At the HSE06 + SOC level, mobile holes (h⁺) in double perovskite Ba$_{2}$MgTeO$_{6}$ shows a Seebeck coefficient at 600 K and a carrier concentration of 1e+18 cm⁻³ of 809 μV/K, a Seebeck coefficient at 600 K and a carrier concentration of 1e+19 cm⁻³ of 611 μV/K, a Seebeck coefficient at 600 K and a carrier concentration of 1e+20 cm⁻³ of 413 μV/K and a Seebeck coefficient at 600 K and a carrier concentration of 1e+21 cm⁻³ of 217 μV/K.

At the r2SCAN level, Nb$_{3}$P$_{2}$ [#83] shows an E$_{form}$ of -0.96 eV per atom.

At the rev-vdW-DF2 level, ordered TiSe$_{1.25}$S$_{0.75}$ [#6] shows a mean density of states in a window of roughly ±0.4 eV centred on E$_{F}$ of 0.314 states/eV per atom.

At the r2SCAN+rVV10 level, KPrGeS4 [P21] (remark: 4f levels left out) shows an energy above the convex hull of 0.0 meV atom⁻¹ and a crystallographic density D$_{x}$ of 3.48 g cm⁻³.

At the r2SCAN level, TaV3Ga2C2 [P3m1] shows a 5d-projected local density of states at the Fermi level per eV per tantalum atom of 0.48, a 3d-projected local density of states at the Fermi level per eV per vanadium atom of 1.06, a 4s-projected local density of states at the Fermi level per eV per gallium atom of 0.004, a 4p-projected local density of states at the Fermi level per eV per gallium atom of 0.15 and a 2p-projected local density of states at the Fermi level per eV per carbon atom of 0.053.

At the r2SCAN level, Pd5AgZn6 [Cmmm] shows a plasma frequency of 6.99 eV, an rms band velocity at the Fermi level of 11.0 ×10⁵ m/s, a ρλ of 11.7 ×10⁻¹⁶ Ω m², a minimum plasma frequency of 6.04 eV, a maximum plasma frequency of 8.60 eV and a ρ × λ (best axis) of 8.23 ×10⁻¹⁶ Ω m².

According to HSE06, ordered Sn$_{2.5}$Si$_{1.5}$Pb [#160] (at the lattice parameters of Sn$_{5}$Ge$_{2}$Si$_{3}$) has a mean density of states in a window of roughly ±0.2 eV centred on E$_{F}$ of 0.135 states/eV per atom.

According to r2SCAN + SOC, Tl$_{2}$CdCl$_{4}$ [#55] has a spin-orbit-induced spin splitting in the valence band of 0.00 meV, a k-linear spin-splitting coefficient of the valence band of 0.00 eV Å, a spin splitting Δ$_{CB}$ of 0.00 meV and a linear spin-splitting coefficient of the conduction band of 0.00 eV Å.

At the r2SCAN shifted to the HSE06 gap level, Ca5N2Se2 [C2/m] shows a refractive index along the b axis at 589 nm of 2.49, a n (E ∥ a, λ = 589 nm) of 2.51 and a RI (λ = 589 nm, ⊥ ab plane) of 2.55.

According to r2SCAN+U+rVV10, Mn$_{2}$PdO$_{6}$ [#12] has an rms displacement of Mn along the a axis at 298 K of 0.075 Å, a √⟨u_b²⟩ of Mn at 298 K of 0.053 Å, an rms displacement of Mn along c at 298 K of 0.080 Å, an rms displacement of Pd along the a axis at 298 K of 0.072 Å, a √⟨u_b²⟩ of Pd at 298 K of 0.049 Å and an rms displacement of Pd along c at 298 K of 0.075 Å.

At the r2SCAN with HSE06 band edges level, amorphous ZrO$_{2}$ with a RuV overlayer (remark: a learned potential made the glass; doubtful) shows a φ$_{Bp}$ of 3.81 eV.

At the r2SCAN level, TlAgZnF$_{6}$ [#163] (evaluated at temperature T = 300 K) shows an ω at 50% κ$_{ph}$ accumulation (100 nm grains) of 33 cm-1 and an ω at 90% κ$_{ph}$ accumulation (100 nm grains) of 197 cm-1.

At the PBE+D3 level, α-Na$_{3}$AlF$_{6}$ shows an E$_{form}$ of -3.17 eV per atom. In experiments on it, the formation enthalpy is -3297 kJ/mol (cryolite, monoclinic, 298 K).

At the QSGW with the vertex level, B1 BaO (geometry optimized with r2SCAN) shows a computed direct band gap of 4.71 eV. When it is measured, the smallest direct gap is 3.98 eV (NaCl type, single crystal, 2 K, direct gap at X point).

At the PBEsol level, the RuCo$_{4}$Al$_{5}$ (1 1 0) surface [#123] (8.1 Å thick) shows a vacuum work function of 4.92 eV.

According to HSE12, MoN [#62] has a mean density of states in a window of roughly ±0.4 eV centred on E$_{F}$ of 0.244 states/eV per atom.